Calculated properties

DFT-r2SCAN predicts that CsAlO2 [Fd-3m] has an electron Frohlich coupling of 2.90, an electron polaron binding of 112 meV, an electron polaron mass of 0.64 m_e, a hole Frohlich coupling of 7.35 and a mean longitudinal polar phonon of 37 meV.

DFT-r2SCAN predicts that GaPdF6 [P-1, No. 2] (300 K) has a median free path (heat carriers) of 30 nm, a median speed (heat carriers) of 3.2 km/s and a median lifetime (heat carriers) of 8.6 ps.

DFT-HSE06 gives the (100) surface plane of AgTi3 [P4/nmm, No. 129] (t_film = 4.3 Å) a computed band gap of 0.00 eV.

DFT-r2SCAN gives TbCo2In [Pmma] a plasma frequency of 2.63 eV, a rms Fermi velocity of 2.94 ×10⁵ m/s, a resistivity times mean free path of 22.6 ×10⁻¹⁶ Ω m², a lowest plasma frequency of 1.54 eV, a highest plasma frequency of 3.38 eV and a resistivity times mean free path along best axis of 15.2 ×10⁻¹⁶ Ω m².

r²SCAN+rVV10 shifted to the HSE06 gap predicts that TcAg2Cl6 [R-3, No. 148] has a computed onset above band gap of 0.09 eV, an onset of direct absorption at 10 per μm of 2.88 eV, a direct absorption at 589 nm of 0.00 per μm and an efficiency of an ideal solar cell 0.5 μm thick by direct absorption of 8.3 %.

r²SCAN+rVV10 gives Bi4Zn2Ba3 [C2/m, No. 12] a states at Fermi level with spin-orbit coupling of 0.36 per eV per atom.

DFT-r2SCAN gives NaYbGeO4 [Pnma] a field gradient Vzz (Na) of 1.26 ×10²¹ V/m², a field gradient's asymmetry (Na) of 0.56, a quadrupole coupling size (Na) of 3.18 MHz, a highest NQR line (Na) of 1.67 MHz, a field gradient Vzz (Ge) of 5.80 ×10²¹ V/m² and a field gradient's asymmetry (Ge) of 0.94.

r²SCAN+rVV10 predicts that AlCoTi [I4mm, No. 107] (uniaxially strained by -1.5% along [001]) has a resistivity times mean free path, ρλ (in the basal plane) of 12.30 10⁻¹⁶ Ω m², a resistivity times mean free path, ρλ (along c) of 14.21 10⁻¹⁶ Ω m², an energy relative to the unstrained cell of 1.122 meV/atom and a uniaxial stress, positive in tension of -1.657 GPa.

DFT-PBEsol gives Zr2CO [R-3m, No. 166] a density of states within about 0.2 eV of the Fermi level of 0.296 states/eV per atom, a mean Fermi velocity of 6.702 10⁵ m/s, a shear modulus (Hill average) of 121.6 GPa, a Young's modulus (Hill average) of 307.1 GPa, an elastic constant C11 of 390.4 GPa and an elastic constant C12 of 133.5 GPa.

r²SCAN+rVV10 gives ThS3 [P21/m, No. 11] an energy above hull of 42 meV/atom, a cohesive energy of 5.64 eV/atom, a density of 5.32 g/cm³ and a formation energy with spin-orbit coupling of -1.741 eV/atom.

r²SCAN+rVV10 and r²SCAN gives C16H6O8Pb2 [C2/m, No. 12] a hole Frohlich coupling of 5.19, a hole polaron binding of 161 meV and a mean longitudinal polar phonon of 28 meV.

TM predicts that chromium on the indium site in damiaoite (In2Pt) (on 1 of 16 sublattice sites) (remark: doubtful: a missing or small moment may come from starting with too little spin, or none) has a density of states within about 0.4 eV of the Fermi level of 0.564 states/eV per atom.

PET-MAD-S 1.6 (machine-learned potential) gives Zn6TiY5 [Immm, No. 71] (remark: without LO-TO splitting) a highest zone-center phonon frequency of 186 cm⁻¹.

OFR2 predicts that PbZnCd2Se2Te2 [Cm] has a formation energy of -0.49 eV per atom.

DFT-r2SCAN predicts that zirconium(IV) sulfide (ZrS2) [P21/m, No. 11] (600 K) has a frequency below which heat is carried in 100 nm grains (50%) of 84 cm-1 and a frequency below which heat is carried in 100 nm grains (90%) of 246 cm-1.

r²SCAN+rVV10 gives Y6CuBi2 [P-62m] a field gradient Vzz (Cu) of 2.77 ×10²¹ V/m², a field gradient's asymmetry (Cu) of 0.00, a quadrupole coupling size (Cu) of 14.7 MHz, a highest NQR line (Cu) of 7.36 MHz, a field gradient Vzz (Bi) of -6.09 ×10²¹ V/m² and a field gradient's asymmetry (Bi) of 0.00.